Computed values

| Compound | Space group | Functional | Result |
|---|---|---|---|
| Mg3SSeTe | P3m1 | GGA-PBE | unit-cell volume 167.1 Å³; number of atoms in the cell 6; volume per atom 27.85 Å³ |
| V2TiC3 | P-3m1 | GGA-PBE | volume of the unit cell (6 atoms) 56.43 Å³ |